Simulation summary

Ti₂AgN (R3̄m) was studied in r²SCAN, where its unit cell volume (hexagonal axes, Z = 3) equals 163.0 Å³.

Ti₂CuNi₃Al₂ (P4̄m2) was studied in r²SCAN, where its unit cell volume (8 atoms) equals 101.6 Å³.

Within PET-OMat-S (machine-learned potential), CdZnNbVO₇ (P1) is found to have a unit cell volume of 162.9 Å³ and a number of atoms in the cell of 11.

Within HSE, Mg₂Cd₂S₃Se (Cmm2) is found to have a unit cell volume of 398.1 Å³, a number of atoms in the cell of 16 and a volume per atom of 24.88 Å³.

TiPtNiAl (F-43m) was studied in r²SCAN, where its unit cell volume (16 atoms) equals 222.5 Å³.

Within SevenNet-0 (machine-learned potential), BaSrBi (I4/mmm) is found to have a unit cell volume of 518.3 Å³, a number of formula units Z of 4 and a volume per atom of 43.19 Å³.

NiRh2 (Immm) was studied in GGA-PBEsol, where its unit cell volume equals 75.80 Å³, its number of atoms in the cell equals 6 and its volume per atom equals 12.63 Å³.

Within r²SCAN, RuSi₂ (P4/mmm) is found to have a unit cell volume (3 atoms) of 42.84 Å³.